With rev-vdW-DF2, we obtain for monoclinic TlBiSeI₂ in P2₁/m a unit cell volume (10 atoms) of 377.4 Å³. Calculations on triclinic NaAg₇Cd₄Ge₄S₁₆ in P1 with DFT (r2SCAN) yield a volume of the conventional unit cell of 743.0 Å³, a number of formula units Z of 1 and a volume per atom of 23.22 Å³. With DFT (PBEsol), we obtain for Sc2ZnSnO6 in P-6m2 a cell volume V (Z = 1) of 120.5 Å³. Calculations on orthorhombic InAl₃As₄ in Amm2 with DFT (r2SCAN) yield a volume of the conventional unit cell of 386.5 Å³ and a number of formula units Z of 2. Calculations on monoclinic Ba₂MgZnAl in Cm with DFT (r2SCAN) yield a unit-cell volume (10 atoms) of 323.5 Å³ and a volume per atom of 32.35 Å³. With DFT (PBEsol), we obtain for rhombohedral YAlCO in R-3m a unit-cell volume (hexagonal axes) of 316.3 Å³ and a number of atoms in the cell of 24. Calculations on tetragonal Sc₂TiPtN in P4/mmm with DFT (PBEsol) yield a volume of the unit cell of 75.41 Å³ and a number of formula units Z of 1. With HSE06+D3, we obtain for tetragonal tantalum oxide nitride (TaON) in I4₁md a cell volume V (12 atoms) of 153.5 Å³ and a volume per atom of 12.79 Å³. With r2SCAN+D3(BJ), we obtain for ScSiSe3 in R-3 a conventional cell volume (hexagonal axes) of 725.6 Å³ and a number of atoms in the cell of 30. With DFT (PBEsol), we obtain for AuIn in P63/mmc a cell volume V (4 atoms) of 87.74 Å³ and a volume per atom of 21.93 Å³. With r2SCAN+rVV10, we obtain for monoclinic LiSn₂O₃(OH)₃ in Cm a unit-cell volume of 239.8 Å³ and a number of atoms in the cell of 24. With r2SCAN+SOC, we obtain for tetragonal Ta₈Ge in I4/mmm a cell volume V (Z = 2) of 318.7 Å³. Calculations on tetragonal KIn₂PTe₂ in P-4m2 with r2SCAN+rVV10 yield a volume of the conventional unit cell (6 atoms) of 192.5 Å³. With DFT (r2SCAN), we obtain for Hg3TeSe2 in Pm a unit-cell volume of 379.4 Å³ and a number of formula units Z of 2. Calculations on rhombohedral ZrSi₅C₆ in R3 with PET-OMAD-S (machine-learned potential) yield a unit cell volume (hexagonal axes) of 402.9 Å³ and a number of formula units Z of 3. Calculations on monoclinic MgHgZnTe₃ in P2 with AM05 yield a volume of the conventional unit cell of 171.9 Å³ and a number of formula units Z of 1. With hybrid DFT (HSE06), we obtain for trigonal Nb₃TiC₂Ge₂ in P3m1 a cell volume of 111.1 Å³ and a number of atoms in the cell of 8. With PET-OMAD-S (machine-learned potential), we obtain for orthorhombic Hf₃VN₄ in Pmm2 a volume of the conventional unit cell of 85.30 Å³, a number of formula units Z of 1 and a volume per atom of 10.66 Å³. With DFT (r2SCAN), we obtain for IrRhAl6 in C2/m a unit cell volume of 486.8 Å³ and a number of atoms in the cell of 32. With r2SCAN+rVV10, we obtain for MgHfF6 in Fm-3m a unit-cell volume (Z = 4) of 498.6 Å³. With DFT (r2SCAN), we obtain for beta-silver orthomolybdate a unit-cell volume (Z = 8) of 804.2 Å³. Calculations on orthorhombic Sc₂InYN₄ in Cmmm with DFT (r2SCAN) yield a unit cell volume of 200.9 Å³, a number of atoms in the cell of 16 and a volume per atom of 12.56 Å³. Calculations on HgAsOSe in C2 with TM yield a conventional cell volume of 329.3 Å³, a number of atoms in the cell of 16 and a volume per atom of 20.58 Å³. Calculations on orthorhombic MgHgZnSe₃ in Imm2 with DFT (PBEsol) yield a cell volume V (12 atoms) of 308.8 Å³.